Computed values

PtRb2Se2 (Immm)
functional: r2SCAN+rVV10
volume: 28.7 Å³ per atom

KNa2P(100) surface (Pmmn), 9.8-Å-thick slab
functional: PET-OMat-S (machine-learned potential)
γ_surf: 0.36 J/m²

HfZrGe2 (P4/mmm)
functional: PET-OMAD-S (machine-learned potential)
modulus of rigidity (Hill average): 54.71 GPa
E_Hill: 141.8 GPa
c11: 186.8 GPa
c12: 132.2 GPa
c13: 28.54 GPa
c33: 291.9 GPa

Au4In2Na (I4/mmm), H_i
functional: MS2
remark: in a cell of 14 atoms
Eb of one added H atom: -0.52 eV
ΔV on adding one H atom: 11.3 Å³

C12H17NOZn (P-1)
functional: r2SCAN+rVV10 shifted to the HSE06 gap
lowest photon energy with direct absorption coefficient α_dir ≥ 1 μm⁻¹: 2.92 eV
calculated optical absorption onset relative to Eg: 0.06 eV
lowest photon energy with direct absorption coefficient α_dir ≥ 10 μm⁻¹: 2.97 eV
α at 589 nm (direct transitions only): 0.00 per μm
η_max of an ideal 0.5 μm thick solar cell (direct transitions only): 5.4 %

Ag5Ba2LaS6 (C2/m), Ag_Ba
functional: HSE06
(0/-1) defect level above the top of the valence band: 0.06 eV
(0/-1) defect level below the bottom of the conduction band: 2.19 eV

Au3GaPd6(31-1) surface (P2_1/m)
functional: r2SCAN
remark: on (31−1), with the saddle 0.72 eV below the gas
DFT-r2SCAN reaction barrier for H2S dissociation starting from the free molecule and clean surface: 0.00 eV

ZrTiPdIn (P4mm)
functional: r2SCAN
11 component of the elastic stiffness tensor in Voigt notation: 151 GPa
12 component of the elastic stiffness tensor in Voigt notation: 76.3 GPa
13 component of the elastic stiffness tensor in Voigt notation: 113 GPa
33 component of the elastic stiffness tensor in Voigt notation: 145 GPa
44 component of the elastic stiffness tensor in Voigt notation: 71.3 GPa
66 component of the elastic stiffness tensor in Voigt notation: 40.0 GPa

S6Sc3Sn (R-3)
functional: r2SCAN
energy above the ground-state hull: 108 meV per atom
E_coh: 4.97 eV/atom
volumetric mass density: 3.31 g/cm^3
formation energy per atom including spin-orbit coupling: -1.661 eV/atom

Na2BaMnCl8 (P2/m)
functional: r2SCAN+U+rVV10
magnetic moment: 0.00 μB per atom

In2CuGeO5 (P3m1), on the lattice of Sc2CuGeO5
functional: r2SCAN+rVV10
remark: doubtful: the cells may be in different spin or electronic states, so their differences needn't come from the stated change
mean density of states in a window of roughly ±0.2 eV centred on EF: 0.373 states/eV per atom

wurtzite AlN (P63mc), C on N's site next to Zr on Al's site
functional: PBE0
remark: C_N–Zr_Al(+4) may not be converged
binding energy of the complex for (C_N-Zr_Al)^+4 from C_N^+3 + Zr_Al^+1 (positive if bound): -0.59 eV

Cl5V (P-1)
functional: r2SCAN+rVV10
B/G ratio: 1.85
longitudinal speed of sound: 3.10 km/s
vt: 1.74 km/s
average sound velocity: 1.93 km/s
Debye temperature θD: 201 K
lower limit of lattice thermal conductivity: 0.45 W m-1 K-1

CoGaMnTa (F-43m), at 300 kelvin
functional: r2SCAN
frequency below which phonons contribute 50% of κL: 93 cm^-1
frequency below which phonons contribute 90% of κL: 200 cm^-1

IrPdZn5 (P4/mmm)
functional: r2SCAN
Fermi-level density of states: 0.31 per eV per atom

CdI2-type I2Mn, at 300 kelvin
functional: r2SCAN+U+rVV10
100 × F_cubic/F_harmonic at classical thermal displacements: 23
100 × τ_4ph⁻¹/τ_total⁻¹ for heat-carrying modes: 9
percentage of κ_lat carried by phonon coherences: 3

GaGeNaSe4 (I-4)
functional: PBEsol
orientationally averaged effective hole mass (harmonic average): 0.785 mₑ
modulus of rigidity (Hill average): 7.90 GPa
E_Hill: 20.95 GPa
c11: 38.98 GPa
c12: 11.23 GPa
c13: 15.64 GPa

Ge4N8PbSi (I-4), uniaxial strain ∥ [001]: +1.6%
functional: HSE06
a: 6.840 angstrom
unit-cell parameter c: 7.073 angstrom
volumetric mass density: 6.401 g/cm^3
⟨dNN⟩: 1.818 angstrom
shortest Ge–neighbor distance in the first coordination shell: 1.801 angstrom
longest Ge–X distance (X = first-shell neighbor): 1.910 angstrom

FeMoNiPt, (100)-oriented film, ca. 7 Å thick
functional: optB86b-vdW
magnetic moment: 0.45 μB per atom

GdPtF7 (P21/c)
functional: r2SCAN
11 component of the elastic stiffness tensor in Voigt notation: 98.7 GPa
12 component of the elastic stiffness tensor in Voigt notation: 29.2 GPa
13 component of the elastic stiffness tensor in Voigt notation: 47.2 GPa
22 component of the elastic stiffness tensor in Voigt notation: 62.8 GPa
23 component of the elastic stiffness tensor in Voigt notation: 43.5 GPa
33 component of the elastic stiffness tensor in Voigt notation: 96.6 GPa

Ag2BaO3SeSi (Cmm2), biaxially strained by +2% in the (100) plane
functional: HSE06
electron band mass: 0.37 mₑ

AgBaO3Zn (P4/nmm)
functional: r2SCAN
E_f: -1.31 eV/atom

CdCl8Na2U (P2/m)
functional: r2SCAN+U
me* (2° from [101]): 14 mₑ
electron m* (∥ b): 21 mₑ

cubic TaN(100)/rhombohedral Al2O3(01-12) stack
functional: r2SCAN+rVV10
shortest film–substrate distance: 1.96 angstrom
interface dipole Δ: -0.750 eV